First-principles data

orthorhombic AuCu<sub>7</sub>In (Imm2, #44) | BLYP | D(E) averaged from about 0.2 eV below to about 0.2 eV above E<sub>F</sub>: 0.287 states/eV per atom
monoclinic HgV (P2<sub>1</sub>/m, #11) | WC | D(E) averaged from about 0.2 eV below to about 0.2 eV above E<sub>F</sub>: 1.033 states/eV per atom | avg. Fermi velocity v<sub>F</sub>: 2.737 10⁵ m/s
tetragonal O<sub>2</sub>Ru (P4<sub>2</sub>/mnm, #136), shear strain of +1.8% between the [110] and [001] directions | HSE12s | D(E) averaged from about 0.2 eV below to about 0.2 eV above E<sub>F</sub>: 0.149 states/eV per atom
rhombohedral MoN<sub>4</sub>Ti<sub>2</sub>Zr (R3m, #160), -1.5% equibiaxial strain in (0001), other strain components zero | r2SCAN meta-GGA (remark: doubtful: the average over energy may be far from the value at the Fermi level itself, and can even change the other way) | D(E) averaged from about 0.2 eV below to about 0.2 eV above E<sub>F</sub>: 0.419 states/eV per atom
tetragonal MoNiV<sub>2</sub> (P4/mmm, #123), at 3 GPa | HSE06 hybrid DFT | D(E) averaged from about 0.2 eV below to about 0.2 eV above E<sub>F</sub>: 0.904 states/eV per atom
rhombohedral BIn<sub>4</sub>Sb<sub>5</sub> (R3m, #160) | WC | D(E) averaged from about 0.2 eV below to about 0.2 eV above E<sub>F</sub>: 0.091 states/eV per atom
rhombohedral As<sub>3</sub>Ga<sub>5</sub>NP (R3m, #160) | r2SCAN meta-GGA | D(E) averaged from about 0.2 eV below to about 0.2 eV above E<sub>F</sub>: 0.054 states/eV per atom
monoclinic Ag<sub>2</sub>AuBi<sub>6</sub>Pd (P2, #3) | optB86b-vdW | D(E) averaged from about 0.2 eV below to about 0.2 eV above E<sub>F</sub>: 0.435 states/eV per atom
trigonal GePtS<sub>2</sub>Te<sub>2</sub> (P-3m1, #164) | r²SCAN+rVV10 | D(E) averaged from about 0.2 eV below to about 0.2 eV above E<sub>F</sub>: 0.532 states/eV per atom
trigonal C<sub>3</sub>GeNbW (P3m1, #156) | r²SCAN+rVV10 | D(E) averaged from about 0.2 eV below to about 0.2 eV above E<sub>F</sub>: 0.393 states/eV per atom
trigonal ordered SbGaS<sub>0.5</sub>Se<sub>2.5</sub> (P-3m1, #164) | LAK | D(E) averaged from about 0.2 eV below to about 0.2 eV above E<sub>F</sub>: 0.113 states/eV per atom
cubic Cu<sub>3</sub>Ge (Pm-3m, #221) | DFT (PBEsol) | D(E) averaged from about 0.2 eV below to about 0.2 eV above E<sub>F</sub>: 0.319 states/eV per atom | avg. Fermi velocity v<sub>F</sub>: 9.690 10⁵ m/s | free-carrier plasma energy averaged over all directions: 8.331 eV | ρ × λ (directional average): 7.327 10⁻¹⁶ Ω m²
orthorhombic AsRh<sub>2</sub>Si (Pmc2<sub>1</sub>, #26) | r2SCAN meta-GGA | D(E) averaged from about 0.2 eV below to about 0.2 eV above E<sub>F</sub>: 0.164 states/eV per atom
orthorhombic Mo<sub>3</sub>V (Immm, #71) | DFT (PBEsol) | D(E) averaged from about 0.2 eV below to about 0.2 eV above E<sub>F</sub>: 0.503 states/eV per atom | avg. Fermi velocity v<sub>F</sub>: 6.697 10⁵ m/s | G<sub>H</sub>: 114.2 GPa | Young's modulus E in the Hill approximation: 299.3 GPa | free-carrier plasma energy averaged over all directions: 7.401 eV | ρ × λ (directional average): 7.430 10⁻¹⁶ Ω m²
tetragonal Au<sub>5</sub>GeZn<sub>4</sub> (P4/mmm, #123) | r2SCAN meta-GGA | D(E) averaged from about 0.2 eV below to about 0.2 eV above E<sub>F</sub>: 0.212 states/eV per atom
tetragonal Co<sub>4</sub>NiSc<sub>5</sub> (P4/mmm, #123), uniaxial strain ε = +1.6% along [100] | r2SCAN meta-GGA | D(E) averaged from about 0.2 eV below to about 0.2 eV above E<sub>F</sub>: 0.389 states/eV per atom | spin polarisation near the Fermi level: 26.72 % | highest spin moment of any atom: 1.154 μ_B | strain energy: 2.113 meV/atom | applied uniaxial stress (σ > 0 for tension): 2.734 GPa
rhombohedral IrLiO<sub>6</sub>Pb<sub>2</sub> (R3, #146) | LDA (VWN) | D(E) averaged from about 0.2 eV below to about 0.2 eV above E<sub>F</sub>: 0.416 states/eV per atom
trigonal CrMnO<sub>6</sub>Sn (P312, #149) | DFT (PBEsol) | D(E) averaged from about 0.2 eV below to about 0.2 eV above E<sub>F</sub>: 0.501 states/eV per atom | spin polarisation near the Fermi level: 97.88 % | highest spin moment of any atom: 2.672 μ_B
hexagonal AuCaSb (P6<sub>3</sub>mc, #186), uniaxial [1-100] strain of +2.4%, laterally clamped | GAM (remark: doubtful: this method may have relaxed the cell to another structure than the given one) | D(E) averaged from about 0.2 eV below to about 0.2 eV above E<sub>F</sub>: 0.113 states/eV per atom | strain energy: 3.925 meV/atom | applied uniaxial stress (σ > 0 for tension): 2.054 GPa
tetragonal GeNdSc (I4/mmm, #139), (1 0 0) surface plane, 6.4 Å thick film | DFT (PBEsol) | D(E) averaged from about 0.2 eV below to about 0.2 eV above E<sub>F</sub>: 2.479 states/eV per atom | spin polarisation near the Fermi level: 69.68 % | highest spin moment of any atom: 3.608 μ_B
PdAg2Se (Cmcm) | DFT (PBEsol) | D(E) averaged from about 0.2 eV below to about 0.2 eV above E<sub>F</sub>: 0.148 states/eV per atom
tetragonal CuPd<sub>6</sub>Pt (P4/mmm, #123) | DFT (PBEsol) | D(E) averaged from about 0.2 eV below to about 0.2 eV above E<sub>F</sub>: 1.694 states/eV per atom
orthorhombic CuNi<sub>2</sub>Sr<sub>2</sub> (Immm, #71) | DFT (PBEsol) | D(E) averaged from about 0.2 eV below to about 0.2 eV above E<sub>F</sub>: 0.489 states/eV per atom | G<sub>H</sub>: 26.57 GPa | Young's modulus E in the Hill approximation: 68.56 GPa | free-carrier plasma energy averaged over all directions: 3.476 eV | ρ × λ (directional average): 19.46 10⁻¹⁶ Ω m² | Poisson's ratio ν<sub>H</sub> in the Hill approximation: 0.290
In4PN2Sb (P-4m2) | HSE06 hybrid DFT | D(E) averaged from about 0.2 eV below to about 0.2 eV above E<sub>F</sub>: 0.199 states/eV per atom
ordered SnSe<sub>0.75</sub>Te<sub>1.25</sub>, free-standing 2D crystal | DFT-LDA | D(E) averaged from about 0.2 eV below to about 0.2 eV above E<sub>F</sub>: 0.385 states/eV per atom
NiTi (P21/m), -1% uniaxial strain along [100] | DFT (PBEsol) | D(E) averaged from about 0.2 eV below to about 0.2 eV above E<sub>F</sub>: 0.694 states/eV per atom | avg. Fermi velocity v<sub>F</sub>: 2.063 10⁵ m/s | strain energy: 0.472 meV/atom | applied uniaxial stress (σ > 0 for tension): -1.170 GPa
hexagonal B<sub>2</sub>Ir<sub>3</sub>Lu (P6/mmm, #191) | OFR2 | D(E) averaged from about 0.2 eV below to about 0.2 eV above E<sub>F</sub>: 0.316 states/eV per atom
Si (Pm-3m), +0.75% biaxial strain in the (001) plane | r2SCAN meta-GGA | D(E) averaged from about 0.2 eV below to about 0.2 eV above E<sub>F</sub>: 0.405 states/eV per atom | avg. Fermi velocity v<sub>F</sub>: 13.61 10⁵ m/s
Cu3Se2 (R32), +1.2% biaxial strain in the (0001) plane | OFR2 | D(E) averaged from about 0.2 eV below to about 0.2 eV above E<sub>F</sub>: 0.828 states/eV per atom
tetragonal As<sub>3</sub>GeHf<sub>2</sub> (P-4m2, #115) | HSE06 hybrid DFT | D(E) averaged from about 0.2 eV below to about 0.2 eV above E<sub>F</sub>: 0.255 states/eV per atom
orthorhombic CMo<sub>2</sub>N<sub>2</sub>Nb<sub>2</sub> (Imm2, #44) | HSE03 | D(E) averaged from about 0.2 eV below to about 0.2 eV above E<sub>F</sub>: 0.354 states/eV per atom
monoclinic MoSSe<sub>3</sub>Sn (Pm, #6) | rVV10 (remark: doubtful: the average over energy may be far from the value at the Fermi level itself, and can even change the other way) | D(E) averaged from about 0.2 eV below to about 0.2 eV above E<sub>F</sub>: 0.340 states/eV per atom